DFT results

## Cu5Al6 in #71
r²SCAN results
unit cell volume (22 atoms): 299.9 Å³
volume per atom: 13.63 Å³

## In2GaAlTe4 in #5
HSE06 results
cell volume: 550.2 Å³
number of atoms in the cell: 16

## Tl2TaNb2S6 in #155
rev-vdW-DF2 results
unit-cell volume (hexagonal axes, Z = 3): 713.8 Å³

## CaMg2Hf9N3 in #164
r²SCAN results
cell volume V: 272.0 Å³
number of formula units Z: 1
volume per atom: 18.14 Å³

## YbMn(PO4)2 in #2
r²SCAN+U results
volume of the conventional unit cell (Z = 1): 142.2 Å³
volume per atom: 11.85 Å³

## Heusler Ni2MnSb
r²SCAN results
unit cell volume: 219.2 Å³
number of formula units Z: 4

## LiTlCe2Br8 in #10
r²SCAN+U results
unit cell volume (Z = 1): 435.4 Å³

## Zn2Si2As3P in C2
HSE06 results
cell volume V (16 atoms): 335.7 Å³

## La4CuO7 in #12
r²SCAN results
cell volume V: 364.1 Å³
number of atoms in the cell: 24
volume per atom: 15.17 Å³

## A15 V3Au in #223
BLYP results
cell volume (8 atoms): 120.4 Å³

## LaSeCl in #216
SevenNet-0+D3(BJ) (machine-learned potential) results
unit cell volume: 330.9 Å³
number of atoms in the cell: 12

## Ti5SiSb2 in #140
r²SCAN results
conventional cell volume (32 atoms): 552.3 Å³
volume per atom: 17.26 Å³

## Zr6Ta3IrRh2 in #65
BEEF-vdW results
volume of the unit cell (Z = 2): 461.8 Å³
volume per atom: 19.24 Å³

## WMoS3Se in Cm
GFN1-xTB (tight binding) results
remark: doubtful: it relaxed to a cell whose proportions differ from the given one's by over 8%
cell volume V: 421.1 Å³
number of formula units Z: 4

## IrRh2Co9 in #189
PBE results
cell volume V: 143.8 Å³
number of atoms in the cell: 12

## RuNiGeSi in Pm
PBE results
unit cell volume (Z = 2): 110.8 Å³
volume per atom: 13.85 Å³